* I-42d AgAlS2(103) on I-42d CuInS2(103): r2SCAN+rVV10 (remark: not checked against measurements) VBO (AgAlS2 − CuInS2) -1.05 eV, CBO (AgAlS2 − CuInS2) 1.12 eV